Sr₄Hf₃SnO₁₂ (P1̄), hafnium-site vacancy (V_Hf), on the 1b lattice site at 0, 0, 0.5 by r²SCAN with HSE06 band edges => zero-phonon line for electron capture in charge state -3 3.98 eV, reorganization energy for electron capture by the q = -3 defect 1.15 eV, average phonon energy for electron capture in charge state -3 50 meV, lower bound on the HR factor for electron capture at charge -3 23.2, classical energy barrier to non-radiative electron capture by the defect in charge state -3 1.73 eV, PL band maximum ħω_max for radiative capture of a CBM electron in charge state -3 2.82 eV
2H-MoS₂, platinum substitutional on molybdenum (Pt_Mo) by r²SCAN+rVV10 with HSE06 band edges => zero-phonon line for electron capture in charge state 0 0.75 eV, reorganization energy for electron capture by the q = 0 defect 0.15 eV, average phonon energy for electron capture in charge state 0 24 meV, lower bound on the HR factor for electron capture at charge 0 6.1, classical energy barrier to non-radiative electron capture by the defect in charge state 0 0.62 eV, PL band maximum ħω_max for radiative capture of a CBM electron in charge state 0 0.61 eV